Calculated properties

Formula	Space group	lab value	Functional	Result
YScCTe	P-3m1, trigonal	-	r2SCAN	convex hull distance ΔE_hull 66 meV/atom; cohesive energy of the solid 5.54 eV/atom; Fermi-level density of states 0.14 per eV per atom; Sommerfeld constant without mass enhancement 1.28 mJ/(mol K²); mass density 5.58 g/cc; energy of formation including the spin-orbit interaction -1.027 eV/atom
Y6Bi2As3Te	C2/m, monoclinic	-	r²SCAN+rVV10	convex hull distance ΔE_hull 20 meV/atom; cohesive energy of the solid 5.15 eV/atom; Fermi-level density of states 0.20 per eV per atom; Sommerfeld constant without mass enhancement 5.5 mJ/(mol K²); mass density 6.62 g/cc; energy of formation including the spin-orbit interaction -1.569 eV/atom
MgPt2Cu	I4/mmm, tetragonal	-	r2SCAN	convex hull distance ΔE_hull 22 meV/atom; cohesive energy of the solid 4.80 eV/atom; Fermi-level density of states 0.34 per eV per atom; Sommerfeld constant without mass enhancement 3.16 mJ/(mol K²); mass density 13.76 g/cc; energy of formation including the spin-orbit interaction -0.525 eV/atom
KHg	P-1	density 5.47 g/cm³ (KHg type, triclinic), formation enthalpy -56.1 kJ/mol	r2SCAN	convex hull distance ΔE_hull 0.0 meV/atom; cohesive energy of the solid 0.92 eV/atom; Fermi-level density of states 0.36 per eV per atom; Sommerfeld constant without mass enhancement 1.72 mJ/(mol K²); mass density 5.32 g/cc; energy of formation including the spin-orbit interaction -0.286 eV/atom
Ca2Ag6Sn	C2/m, monoclinic	-	r2SCAN	convex hull distance ΔE_hull 53 meV/atom; cohesive energy of the solid 2.98 eV/atom; Fermi-level density of states 0.30 per eV per atom; Sommerfeld constant without mass enhancement 6.30 mJ/(mol K²); mass density 7.20 g/cc; energy of formation including the spin-orbit interaction -0.245 eV/atom
ZrNbCr	Imma, orthorhombic	-	r2SCAN	convex hull distance ΔE_hull 92 meV/atom; cohesive energy of the solid 5.11 eV/atom; Fermi-level density of states 0.90 per eV per atom; Sommerfeld constant without mass enhancement 6.36 mJ/(mol K²); mass density 7.09 g/cc
TaNi4Zn3	P4/mmm, tetragonal	-	r2SCAN	convex hull distance ΔE_hull 38 meV/atom; cohesive energy of the solid 4.11 eV/atom; Fermi-level density of states 0.50 per eV per atom; Sommerfeld constant without mass enhancement 9.44 mJ/(mol K²); mass density 10.42 g/cc; energy of formation including the spin-orbit interaction -0.236 eV/atom
ordered Ag3In0.2Al0.8	P4/mmm, tetragonal	-	r2SCAN	convex hull distance ΔE_hull 40 meV/atom; cohesive energy of the solid 3.01 eV/atom; Fermi-level density of states 0.28 per eV per atom; Sommerfeld constant without mass enhancement 2.64 mJ/(mol K²); mass density 9.00 g/cc
Mg2InBi	P4/mmm, tetragonal	-	r²SCAN+rVV10	convex hull distance ΔE_hull 119 meV/atom; cohesive energy of the solid 2.32 eV/atom; Fermi-level density of states 0.32 per eV per atom; Sommerfeld constant without mass enhancement 3.00 mJ/(mol K²); mass density 6.28 g/cc; energy of formation including the spin-orbit interaction -0.098 eV/atom
V3Mn4Ge	Pmmm	-	r2SCAN	convex hull distance ΔE_hull 0.0 meV/atom; cohesive energy of the solid 4.10 eV/atom; Fermi-level density of states 0.31 per eV per atom; Sommerfeld constant without mass enhancement 5.76 mJ/(mol K²); mass density 6.72 g/cc
Th	Im-3m	density 11.1 g/cm³ (bcc, high-temperature phase, stable 1360-1750 C); Th (Fm-3m): cohesive energy 602 kJ/mol (sublimation enthalpy at 298 K); Th (α, A1, Fm-3m): Sommerfeld coefficient 4.32 mJ/(mol K²)	r2SCAN	convex hull distance ΔE_hull 163 meV/atom; cohesive energy of the solid 5.78 eV/atom; Fermi-level density of states 1.40 per eV per atom; Sommerfeld constant without mass enhancement 3.30 mJ/(mol K²); mass density 11.87 g/cc; energy of formation including the spin-orbit interaction 0.143 eV/atom
Hf2Nb3Ge4	Pnma, orthorhombic	-	r2SCAN	convex hull distance ΔE_hull 0.0 meV/atom; cohesive energy of the solid 5.98 eV/atom; Fermi-level density of states 0.40 per eV per atom; Sommerfeld constant without mass enhancement 8.55 mJ/(mol K²); mass density 9.87 g/cc; energy of formation including the spin-orbit interaction -0.695 eV/atom
Rb2Ag3Cl8	P4/mmm, tetragonal	-	r²SCAN+rVV10	convex hull distance ΔE_hull 49 meV/atom; cohesive energy of the solid 2.80 eV/atom; Fermi-level density of states 0.21 per eV per atom; Sommerfeld constant without mass enhancement 6.5 mJ/(mol K²); mass density 3.86 g/cc
TaCoGe	Pnma, orthorhombic	-	r2SCAN	convex hull distance ΔE_hull 111 meV/atom; cohesive energy of the solid 5.88 eV/atom; Fermi-level density of states 0.22 per eV per atom; Sommerfeld constant without mass enhancement 1.59 mJ/(mol K²); mass density 12.56 g/cc; energy of formation including the spin-orbit interaction -0.363 eV/atom
FeIrO4	P2/c	-	r²SCAN+U	convex hull distance ΔE_hull 56 meV/atom; Fermi-level density of states 0.38 per eV per atom; Sommerfeld constant without mass enhancement 5.40 mJ/(mol K²); mass density 8.27 g/cc; energy of formation including the spin-orbit interaction -1.216 eV/atom
Ca2RhSi	R3m	-	r²SCAN+rVV10	convex hull distance ΔE_hull 75 meV/atom; cohesive energy of the solid 4.39 eV/atom; Fermi-level density of states 0.70 per eV per atom; Sommerfeld constant without mass enhancement 6.60 mJ/(mol K²); mass density 3.19 g/cc